Calculated properties

Within r2SCAN+U, NiH4As2O8 (No. 13) is found to have a cell volume of 308.1 Å³ and a number of atoms in the cell of 30.
Within PBEsol, HfSi2Ge3 (No. 119) is found to have a cell volume (Z = 2) of 280.8 Å³.
Within PBE+U, NaTl2CrF6 (Fm-3m) is found to have a unit-cell volume (Z = 4) of 638.4 Å³.
Within MACE-MPA-0 (machine-learned potential), tantalum niobium nitride (Ta5NbN6) (No. 189) is found to have a volume of the conventional unit cell (Z = 1) of 134.0 Å³.
wurtzite ZnTe was studied in PBEsol, where its unit cell volume equals 112.0 Å³ and its number of atoms in the cell equals 4.
Within r2SCAN, Zn3SnCd6S2Te8 (No. 1) is found to have a unit cell volume (20 atoms) of 631.1 Å³.
HfGeS (I4/mmm) was studied in r2SCAN, where its unit-cell volume (Z = 4) equals 209.0 Å³ and its volume per atom equals 17.42 Å³.
Within r2SCAN, the Rb-Li-Bi compound Rb2LiBi (No. 63) is found to have a unit cell volume of 665.0 Å³ and a number of formula units Z of 4.
KTlH2Cl4 (No. 97) was studied in r2SCAN+SOC, where its cell volume (16 atoms) equals 385.0 Å³ and its volume per atom equals 24.06 Å³.
scandium molybdenum iron boride (Sc2MoFe5B2) (No. 127) was studied in r2SCAN, where its unit cell volume equals 245.6 Å³ and its number of formula units Z equals 2.
La2S2HF (Ama2) was studied in PET-MAD-S 1.6+D3(BJ) (machine-learned potential), where its unit cell volume (48 atoms) equals 893.6 Å³.
Within r2SCAN, NaAuIn3Pb (Pmma) is found to have a cell volume V of 312.1 Å³, a number of atoms in the cell of 12 and a volume per atom of 26.01 Å³.
Within MACE-MPA-0 (machine-learned potential), In2Ga2SiO8 (No. 12) is found to have a volume of the unit cell (Z = 2) of 324.0 Å³.
C7H4Cl2Se (P21/m) was studied in r2SCAN+D3(BJ)-ATM, where its cell volume V (28 atoms) equals 380.7 Å³.
silver uranium selenide (AgUSe3) (No. 148) was studied in r2SCAN+rVV10, where its volume of the conventional unit cell (hexagonal axes) equals 792.3 Å³ and its number of atoms in the cell equals 30.
Within PBE, RbSiBO4 (No. 159) is found to have a volume of the conventional unit cell (14 atoms) of 177.1 Å³ and a volume per atom of 12.65 Å³.
Within r2SCAN+rVV10, B2 PdAl (Pm-3m) is found to have a volume of the unit cell of 28.22 Å³ and a number of atoms in the cell of 2.
palladium zinc antimonide (PdZnSb2) (No. 164) was studied in HSE06, where its cell volume V equals 86.29 Å³, its number of atoms in the cell equals 4 and its volume per atom equals 21.57 Å³.
NiTi martensite was studied in r2SCAN, where its unit-cell volume (4 atoms) equals 54.08 Å³.
Within MACE-MPA-0 (machine-learned potential), the Mg-La-Sn compound MgLaSn (No. 129) is found to have a conventional cell volume of 170.3 Å³, a number of atoms in the cell of 6 and a volume per atom of 28.39 Å³.
the Ba-Mg-Al-Ga compound BaMgAl2Ga (No. 22) was studied in PBEsol (remark: doubtful: it relaxed to a cell whose proportions differ from the given one's by over 8%), where its unit cell volume equals 480.2 Å³ and its number of atoms in the cell equals 20.
Within PBE, lithium vanadium antimonide (Li2VSb) (No. 139) is found to have a cell volume V (Z = 2) of 136.8 Å³.
Within r2SCAN, Ba2AgAuSb2 (P-6m2) is found to have a volume of the unit cell (6 atoms) of 189.3 Å³.
Within rev-vdW-DF2, Ru6GaGe (P-6m2) is found to have a unit cell volume (8 atoms) of 112.5 Å³.